KRbZnSnTe4 in I222 was studied in DFT (r2SCAN), where its mean nearest-neighbour (NN) distance of potassium for a coordination number of 10 equals 3.717 Å.